First-principles data

Within DFT-PBE, full-Heusler Co₂MnGe is found to have a volume of the unit cell (Z = 4) of 188.3 Å³.
ordered YSb₀.₇₅P₀.₂₅ (Pm-3m, #221) was studied in DFT-PBEsol, where its volume of the unit cell equals 216.6 Å³ and its number of atoms in the cell equals 8.
Sn₃SiO₈ (P2/m, #10) was studied in DFT (r2SCAN), where its volume of the unit cell equals 132.1 Å³ and its number of formula units Z equals 1.
Within hybrid DFT (HSE06), elpasolite Cs₂LiYBr₆ is found to have a volume of the unit cell (40 atoms) of 1381 Å³.
Within DFT-PBEsol, MnO2 (Pa-3) is found to have a volume of the unit cell of 101.9 Å³, a number of atoms in the cell of 12 and a volume per atom of 8.493 Å³.
Ba3Sb (I4/mmm) was studied in DFT (r2SCAN), where its volume of the unit cell equals 799.5 Å³ and its number of formula units Z equals 4.
AlScIrPt (F-43m, #216) was studied in DFT-PBEsol, where its volume of the unit cell equals 244.2 Å³, its number of atoms in the cell equals 16 and its volume per atom equals 15.26 Å³.
AuInTe₂ (I4/mcm, #140) was studied in PET-MAD-S 1.6 (machine-learned potential) (remark: doubtful: it relaxed to a cell whose proportions differ from the given one's by over 8%), where its volume of the unit cell equals 437.7 Å³ and its number of formula units Z equals 4.